Calculated properties

r2SCAN+U gives VCr<sub>2</sub>MnO<sub>6</sub> (space group P1, No. 1) a bulk modulus of 205 GPa.
r2SCAN predicts that Cu<sub>3</sub>Sr<sub>2</sub>P<sub>4</sub> (space group Ibam, No. 72) has a bulk modulus of 80 GPa.
r2SCAN+rVV10 gives PtBa<sub>6</sub>P (space group C2/m, No. 12) a bulk modulus of 12 GPa.
PET-OMAD-S (machine-learned potential) predicts that LiKTe (space group P6<sub>3</sub>/mmc, No. 194) has a bulk modulus of 17 GPa.
r2SCAN+rVV10 gives MnBa<sub>2</sub>S<sub>4</sub> (space group Pnma, No. 62) a bulk modulus of 43 GPa.
r2SCAN+rVV10 predicts that MgSb<sub>2</sub>Te<sub>4</sub> (space group R-3m, No. 166) has a bulk modulus of 33 GPa.
r2SCAN predicts that CdP2 (space group Pna21) has a bulk modulus of 63 GPa.
r2SCAN+rVV10 gives PtRb<sub>2</sub>Te<sub>2</sub> (space group Immm, No. 71) a bulk modulus of 27 GPa.
r2SCAN gives chalcopyrite SnZnAs<sub>2</sub> (space group I-42d, No. 122) a bulk modulus of 62 GPa.
r2SCAN+rVV10 gives ordered CaTe<sub>0.2</sub>Se<sub>0.8</sub> (space group I4/m, No. 87) a bulk modulus of 51 GPa.
PET-MAD-S 1.6 (machine-learned potential) predicts that RhNaCs<sub>2</sub>Cl<sub>6</sub> (space group Fm-3m, No. 225) has a bulk modulus of 25 GPa.
r2SCAN gives AcHF<sub>10</sub>B<sub>2</sub> (space group P2<sub>1</sub>/m, No. 11) a bulk modulus of 31 GPa.
r2SCAN predicts that ordered Zr<sub>0.75</sub>Ti<sub>0.25</sub>N (space group Pm-3m, No. 221) has a bulk modulus of 262 GPa.
r2SCAN+U gives Fe8O9 (space group P-1) a bulk modulus of 157 GPa.
r2SCAN gives MgCu5 (space group C2/m) a bulk modulus of 125 GPa.
r2SCAN gives K2BaAu4 (space group Pmma) a bulk modulus of 26 GPa.